Formula  Symmetry  Method  Unscreened plasma energy of free electrons [eV]  Least unscreened plasma energy over polarisations [eV]  Lowest plasmon [eV]  Plasmonic quality −ε1/ε2 at 633 nm  Sunlight absorbed by an opaque piece [%]  Daylight through a 10 nm film [%]
La2Pt4In3  Cmce  r2SCAN  3.05  2.86  12.32  0.15  42  30